Simulation summary

We ran r2SCAN meta-GGA on LaCoGa$_{3}$ (I4mm) and found that its ΔH$_{f}$ is -0.5 eV per atom.
When CuBSe$_{2}$ (Pna2$_{1}$) is calculated with SevenNet-l3i5 (machine-learned potential), the ΔH$_{f}$ is -0.1 eV per atom.
When AgInSb (I4mm) is calculated with DFT (PBEsol), the ΔH$_{f}$ is 0.1 eV per atom.
We ran r2SCAN meta-GGA on Fr2K4Zn2O5 (C2/m) and found that its ΔH$_{f}$ is -1.4 eV per atom.
We ran r2SCAN meta-GGA on Ti$_{3}$Co$_{4}$Ga (R$\bar{3}$m) and found that its ΔH$_{f}$ is -0.5 eV per atom.
We ran r2SCAN meta-GGA on RuSbAs (P2/m) and found that its ΔH$_{f}$ is -0.3 eV per atom.
When ZrTiZn (P4/mmm) is calculated with SevenNet-l3i5 (machine-learned potential), the ΔH$_{f}$ is -0.2 eV per atom.
When LuSeCl (Pmmn) is calculated with MS2 (remark: doubtful: it includes the strain energy of another functional's geometry), the ΔH$_{f}$ is -2.1 eV per atom.
We ran r2SCAN meta-GGA on Sc$_{5}$Pd$_{6}$In (Immm) and found that its ΔH$_{f}$ is -0.9 eV per atom.
When Mg4MnTe4S (I-4) is calculated with r2SCAN+rVV10, the ΔH$_{f}$ is -1.0 eV per atom.
When Zr$_{3}$Pd$_{2}$In (P4/mmm) is calculated with r2SCAN meta-GGA, the ΔH$_{f}$ is -0.5 eV per atom.
When Mg$_{4}$Sn$_{5}$O$_{14}$ (P$\bar{1}$) is calculated with r2SCAN meta-GGA, the ΔH$_{f}$ is -2.2 eV per atom.
We ran r2SCAN+rVV10 on Co$_{2}$Pt$_{3}$Ni (P$\bar{3}$m1) and found that its ΔH$_{f}$ is -0.1 eV per atom.
We ran DFT (PBEsol) on Sn3Si7 (R3m) and found that its ΔH$_{f}$ is 0.1 eV per atom.
When KIrTe$_{2}$ (P6$_{3}$/mmc) is calculated with MACE-MPA-0+D3(BJ) (machine-learned potential), the ΔH$_{f}$ is -0.5 eV per atom.
When In$_{3}$Au$_{2}$P$_{5}$ (P4/mmm) is calculated with MS1, the ΔH$_{f}$ is 0.2 eV per atom.
We ran r2SCAN+U on ferric fluoride (P222$_{1}$) and found that its ΔH$_{f}$ is -2.5 eV per atom. In experiments on FeF3 (R-3c), the formation enthalpy is -1039 kJ/mol.
We ran PET-OMat-S (machine-learned potential) on CoRuNi2Si4 (P4mm) and found that its ΔH$_{f}$ is -0.5 eV per atom.
When CsErCdSe$_{3}$ (Cmcm) is calculated with DFT (PBEsol), the ΔH$_{f}$ is -1.3 eV per atom.
We ran r2SCAN meta-GGA on Li$_{2}$CoZnH$_{6}$ (P$\bar{3}$m1) and found that its ΔH$_{f}$ is -0.2 eV per atom.
When NpNb$_{2}$O$_{8}$ (C2/m) is calculated with r2SCAN meta-GGA, the ΔH$_{f}$ is -2.9 eV per atom.
When Hf$_{4}$NbIr$_{3}$ (I4/mmm) is calculated with r2SCAN meta-GGA, the ΔH$_{f}$ is -0.8 eV per atom.
We ran HSE06 hybrid DFT on iron monoxide (C2/c) and found that its ΔH$_{f}$ is -1.5 eV per atom. In experiments on FeO (Fm-3m), the formation enthalpy is -271.9 kJ/mol (298 K).
When VMo$_{2}$N$_{3}$ (R32) is calculated with LAK, the ΔH$_{f}$ is -0.7 eV per atom.